First-principles data

1. Sr2MnPt4Ge3 (P-4m2): r2SCAN meta-GGA sizes of spin moments (with spin-orbit coupling, Mn) 3.96 μB
2. NiPd8Pt2 (C2/m, #12): r2SCAN meta-GGA sizes of spin moments (with spin-orbit coupling, Ni) 1.28 μB, sizes of spin moments (with spin-orbit coupling, Pd) 0.27 μB, sizes of spin moments (with spin-orbit coupling, Pt) 0.27 μB, net spin moment (with spin-orbit coupling) 3.81 μB per formula unit
3. MnPd7Au4 (P-1, #2): r2SCAN meta-GGA sizes of spin moments (with spin-orbit coupling, Mn) 4.28 μB
4. GdRe4Si2 (Pnnm, #58): r2SCAN meta-GGA sizes of spin moments (with spin-orbit coupling, Gd) 7.02 μB
5. Rb2PuF6 (P-3m1, #164): r2SCAN+U sizes of spin moments (with spin-orbit coupling, Pu) 3.35 μB, net spin moment (with spin-orbit coupling) 3.86 μB per formula unit
6. Nb5VW2 (I4/mmm, #139): r2SCAN meta-GGA sizes of spin moments (with spin-orbit coupling, V) 1.40 μB
7. Co2Ni6Ir (C2/m, #12): r2SCAN meta-GGA sizes of spin moments (with spin-orbit coupling, Co) 2.01 μB, sizes of spin moments (with spin-orbit coupling, Ni) 0.82 μB, sizes of spin moments (with spin-orbit coupling, Ir) 0.79 μB, net spin moment (with spin-orbit coupling) 9.09 μB per formula unit
8. Li2PbOsCl8 (P-1, #2): r2SCAN+rVV10 sizes of spin moments (with spin-orbit coupling, Os) 1.06 μB
9. LiLu2IrO6 (P2_1/c, #14): r2SCAN meta-GGA sizes of spin moments (with spin-orbit coupling, Ir) 0.70 μB
10. MnTaTe4 (C2/m, #12): r2SCAN+rVV10 sizes of spin moments (with spin-orbit coupling, Mn) 3.92 μB, sizes of spin moments (with spin-orbit coupling, Ta) 0.36 μB, net spin moment (with spin-orbit coupling) 4.09 μB per formula unit
11. CsBa2NpO5 (Immm): r2SCAN meta-GGA sizes of spin moments (with spin-orbit coupling, Np) 1.71 μB
12. FrCuNpTe3 (Cmcm, #63): r2SCAN+rVV10 sizes of spin moments (with spin-orbit coupling, Np) 3.26 μB